DFT results

| formula | space group | theory | remark | result |
|---|---|---|---|---|
| potassium aurate | No. 164 | DFT (PBEsol) | - | conventional cell volume (Z = 1) 61.05 Å³; volume per atom 15.26 Å³ |
| ordered InP0.5Sb0.5 | No. 26 | DFT (r2SCAN) | - | conventional cell volume (8 atoms) 241.3 Å³ |
| Ni2 O4 Pd1 | No. 65 | HSE12s | not the ground state | conventional cell volume 148.8 Å³; number of atoms in the cell 14; volume per atom 10.63 Å³ |
| Al2 As3 In1 | No. 36 | r²SCANh | - | conventional cell volume (Z = 4) 585.1 Å³ |
| rubidium tantalate | No. 221 | DFT (r2SCAN) | - | conventional cell volume (Z = 1) 65.60 Å³; volume per atom 13.12 Å³ |
| anti-Ruddlesden-Popper Ca4Sb2O | No. 139 | MACE-MPA-0+D3(BJ) (machine-learned potential) | - | conventional cell volume (14 atoms) 350.9 Å³ |
| PdCuAl2 | P-3m1 | DFT (PBEsol) | - | conventional cell volume (Z = 1) 62.86 Å³ |
| Cu1 Ga1 Mn1 Se3 | No. 8 | DFT (r2SCAN) | - | conventional cell volume 274.2 Å³; number of atoms in the cell 12 |
| Ta5Mn | Cmmm | DFT (PBEsol) | - | conventional cell volume 197.3 Å³; number of formula units Z 2 |
| In1 Pt2 Sb1 | No. 187 | r²SCAN+rVV10 | - | conventional cell volume (4 atoms) 80.56 Å³; volume per atom 20.14 Å³ |
| InTlCl6 | R-3 | DFT (LDA) | - | conventional cell volume (hexagonal axes) 556.9 Å³; number of formula units Z 3; volume per atom 23.21 Å³ |
| HfZr2Ag | Cmmm | hybrid DFT (HSE06) | - | conventional cell volume 172.8 Å³; number of formula units Z 2 |
| Co1 In8 La2 | No. 123 | PET-OMat-S (machine-learned potential) | - | conventional cell volume 278.3 Å³; number of formula units Z 1 |
| NbSiTe6 | C2/m | r²SCAN+rVV10 | - | conventional cell volume 917.4 Å³; number of atoms in the cell 32 |
| RbAgSn3 | I4mm | r²SCAN+rVV10 | - | conventional cell volume 288.9 Å³; number of formula units Z 2 |
| zinc-blende ZnTe | - | bond-order (force field) | - | conventional cell volume 219.1 Å³; number of formula units Z 4 |